r2SCAN meta-GGA gives Ni₅SrSi₃ (Cmcm, orthorhombic) a mass per unit volume of 6.12 g/cm^3, a cohesive energy Ec of 4.90 eV/atom and a D(EF) of 0.47 per eV per atom.